Simulation summary

| Compound | Theory | Bulk modulus by AFQMC [GPa] | Volume by AFQMC [Å³ per atom] | Correction by AFQMC to the volume [%] |
|---|---|---|---|---|
| spinel cadmium gallate | AFQMC on the volume (with the RPA's size correction) | 183 | 11.45 | 0.4 |